DFT results

## InGa3Se4 (indium gallium selenide) [P3m1, trigonal]
PET-OMat-S+D3(BJ) (machine-learned potential) results
cell volume V: 204.9 Å³
number of formula units Z: 1
volume per atom: 25.61 Å³

## CaCu2Si2N [I4/mmm, tetragonal]
MACE-MPA-0 (machine-learned potential) results
conventional cell volume: 178.7 Å³
number of atoms in the cell: 12

## DyHfF7 (dysprosium hafnium fluoride) [P2_1, monoclinic]
r²SCAN results
unit cell volume: 274.9 Å³
number of atoms in the cell: 18

## CdGe3Br8 [R-3m, rhombohedral]
r²SCAN+rVV10 results
volume of the unit cell (hexagonal axes): 1050 Å³
number of formula units Z: 3
volume per atom: 29.17 Å³